DFT results

Compound	Symmetry	Theory	Remark	Result
NbK2SbO6	R-3m	DFT (r2SCAN)	-	volume of the unit cell (hexagonal axes, Z = 6) 755.4 Å³; volume per atom 12.59 Å³
CdNiBa2	R3m	vdW-DF3-opt2	-	cell volume (hexagonal axes, 12 atoms) 447.5 Å³
PdPtGe2	Pmc2_1	DFT (PBEsol)	-	unit cell volume (8 atoms) 128.1 Å³
CuPt3Ca2	R-3m	DFT (PBEsol)	-	volume of the unit cell (hexagonal axes, 18 atoms) 318.2 Å³
chromium silicon telluride (CrSiTe3)	R-3	r2SCAN+D3(BJ)	-	cell volume V (hexagonal axes) 831.8 Å³; number of atoms in the cell 30
HgMoO4	C2/c	r2SCAN+D4	-	conventional cell volume 325.9 Å³; number of formula units Z 4
Pb2NaRbSb2	P3m1	hybrid DFT (HSE06)	-	unit-cell volume (6 atoms) 221.4 Å³; volume per atom 36.90 Å³
B5Bi2As2Sb	R3m	DFT (LDA)	-	cell volume V (hexagonal axes, Z = 3) 498.2 Å³
BeBiB3O7	Pc	hybrid DFT (HSE06)	-	cell volume 204.5 Å³; number of atoms in the cell 24
NaK2Cs3As2	C2/m	DFT (r2SCAN)	-	unit cell volume 751.5 Å³; number of atoms in the cell 16; volume per atom 46.97 Å³
Al2Ga2NP3	Pm	GFN1-xTB (tight binding)	-	unit cell volume 157.9 Å³; number of atoms in the cell 8; volume per atom 19.73 Å³
MgO	P42/mnm	MACE-MPA-0 (machine-learned potential)	-	volume of the unit cell 101.6 Å³; number of atoms in the cell 8
RuCoLaBaO6	I-4	MACE-MPA-0 (machine-learned potential)	-	cell volume 262.0 Å³; number of formula units Z 2; volume per atom 13.10 Å³
CoF2	P42/mnm	DFT (PBEsol)	not the ground state	unit-cell volume (6 atoms) 67.94 Å³
δ-AuSn	P63/mmc	AM05	-	unit cell volume (4 atoms) 90.16 Å³
Pr2VO8As	I-4m2	DFT (r2SCAN)	-	conventional cell volume 352.8 Å³; number of atoms in the cell 24; volume per atom 14.70 Å³